DFT results

We ran DFT (r2SCAN) on CrCoGe in P63/mmc and found that its states at the Fermi level is 0.73 per eV per atom. We ran DFT (r2SCAN) on Co2GeS4 in Fd-3m and found that its states at the Fermi level is 0.37 per eV per atom. We ran DFT (r2SCAN) on VW4Mo3 in Immm and found that its states at the Fermi level is 0.43 per eV per atom. When Y₆CSe₂S₃ in C2/m is calculated with DFT (r2SCAN), the states at the Fermi level is 0.24 per eV per atom. We ran DFT (r2SCAN) on Y8CoGa2 in C2/m and found that its states at the Fermi level is 0.70 per eV per atom. We ran DFT (r2SCAN) on HfNb3B4 in Pmm2 and found that its states at the Fermi level is 0.23 per eV per atom. We ran DFT (r2SCAN) on Mg₃TiCo₂ in Fd3̄m and found that its states at the Fermi level is 0.51 per eV per atom. When Zr₂PdCu₂ in P4/mbm is calculated with DFT (r2SCAN), the states at the Fermi level is 0.83 per eV per atom. We ran DFT (r2SCAN) on PrNi2Sn2 in I4/mmm and found that its states at the Fermi level is 0.68 per eV per atom. We ran DFT (r2SCAN) on MgAu₈ in I4/mmm and found that its states at the Fermi level is 0.32 per eV per atom. When V₂Mo₁₃ in P1̄ is calculated with DFT (r2SCAN), the states at the Fermi level is 0.47 per eV per atom. We ran DFT (r2SCAN) on La₂MgZn₄Ga₃ in P4̄m2 and found that its states at the Fermi level is 0.33 per eV per atom.